DFT results

InGaAlN3 in Imm2 | PET-MAD-S 1.6 (machine-learned potential) | unit-cell volume (12 atoms) 121.4 Å³
CsCl-type FeCo | PBE | conventional cell volume 23.08 Å³ | number of atoms in the cell 2
V2MoSi2 in P4/mbm | PBEsol | unit-cell volume (Z = 2) 132.5 Å³
CdHgZn2S4 in P3m1 | PET-OMat-S+D3(BJ) (machine-learned potential) | cell volume (8 atoms) 179.0 Å³ | volume per atom 22.37 Å³
Ti3Mn2In in P4/mmm | r2SCAN | conventional cell volume (6 atoms) 90.06 Å³
Cs2Na2MgZnO4 in C2 | r2SCAN+D3(BJ)-ATM | unit cell volume 327.8 Å³ | number of formula units Z 2 | volume per atom 16.39 Å³
TaWMo in Fmm2 | PBE | unit-cell volume 199.7 Å³ | number of atoms in the cell 12 | volume per atom 16.64 Å³
Hf2In in P63/mmc | r2SCAN | volume of the conventional unit cell 129.3 Å³ | number of formula units Z 2
ScHf2S4 in Amm2 | r2SCAN | volume of the unit cell (Z = 2) 267.7 Å³
zinc-blende GaN in F-43m | TM | unit cell volume (8 atoms) 91.28 Å³ | volume per atom 11.41 Å³
FeSiO3 in P21/c | r2SCAN | volume of the conventional unit cell 437.2 Å³ | number of formula units Z 8 | volume per atom 10.93 Å³
GaAl3P4 in P21 | r2SCANh | volume of the unit cell 326.9 Å³ | number of formula units Z 2
Cs3Ag2I in P4/mmm | MACE-MPA-0+D3(BJ) (machine-learned potential) | unit-cell volume 262.5 Å³ | number of formula units Z 1
ordered Ga0.2Al0.8Sb in Cm | r2SCAN+rVV10+SOC | cell volume (20 atoms) 580.9 Å³ | volume per atom 29.04 Å³
CTe2 in Pbcn | rVV10 | cell volume V (12 atoms) 406.9 Å³ | volume per atom 33.91 Å³
Rb4CaNp3O12 in Im-3m | r2SCAN+U | volume of the unit cell (40 atoms) 640.8 Å³ | volume per atom 16.02 Å³